AlLi₅Te₄(110) surface (space group No. 59), against: InP by r2SCAN+rVV10 → semilocal ionisation potential IP = E_vac − EV 6.19 eV, CBM depth below vacuum (semi-local functional) 3.47 eV
CaLa2ZrO6 (space group P21/c), (010) surface, against: GaAs by r2SCAN (remark: about 0.3 eV less on a face of like energy) → semilocal ionisation potential IP = E_vac − EV 5.96 eV, CBM depth below vacuum (semi-local functional) 1.14 eV
TbCsS₂(101̄0) surface (space group No. 194), against: GaAs by r2SCAN+rVV10 (remark: 4f levels left out) → semilocal ionisation potential IP = E_vac − EV 4.32 eV, CBM depth below vacuum (semi-local functional) 1.84 eV